Calculations on ScSiTe₃ in P3̄1m with r2SCAN+D3(BJ) yield a unit cell volume (10 atoms) of 304.9 Å³. Calculations on NbPtNi in Imm2 with PBEsol yield a unit cell volume (Z = 2) of 84.98 Å³. With r²SCAN, we obtain for Sr3IrZn3 in C2/m a unit cell volume (Z = 4) of 756.0 Å³. With r²SCAN, we obtain for stannous telluride in R3̄m a unit cell volume (hexagonal axes, 12 atoms) of 428.6 Å³. Calculations on Mg₅Hg₂Se₇ in R3m with PBEsol yield a unit cell volume (hexagonal axes, Z = 3) of 1132 Å³ and a volume per atom of 26.96 Å³. With PBEsol, we obtain for strontium nitride hydride in R3̄m a unit cell volume (hexagonal axes) of 230.1 Å³ and a number of formula units Z of 3. With r2SCAN+rVV10, we obtain for RaThBr₆ in R3̄ a unit cell volume (hexagonal axes, 24 atoms) of 816.5 Å³ and a volume per atom of 34.02 Å³. With HSE06, we obtain for CaCu2Se2 in P-3m1 a unit cell volume (Z = 1) of 99.66 Å³. Calculations on RbIrS2 in R-3m with LC-ωPBE yield a unit cell volume (hexagonal axes) of 243.8 Å³ and a number of atoms in the cell of 12. With r2SCAN+rVV10, we obtain for tetraphosphorus pentasulfide in P2₁ a unit cell volume (18 atoms) of 428.4 Å³ and a volume per atom of 23.80 Å³. Calculations on Ni₄CuAuAl₁₀ in C2 with EAM (force field) yield a unit cell volume (32 atoms) of 485.1 Å³. With PBEsol, we obtain for Al₂SSe₂ in Cc a unit cell volume (20 atoms) of 472.3 Å³ and a volume per atom of 23.61 Å³.